DFT results

formula & space group & system & method & lowest zone-center optical phonon frequency (negative if imaginary) [cm-1] \\
\hline
Au3SnBi2 & #139 & - & DFT-PBEsol & 17.03 \\
PdAl4Si & #141 & - & SevenNet-0 (machine-learned potential) & 98.18 \\
MgY3C & #221 & using the MgY3O cell parameters & DFT-r2SCAN & 99.21 \\
AlGa3Se6 & #1 & using the AlGa3S6 cell parameters & PET-OMAD-S (machine-learned potential) & 52.04 \\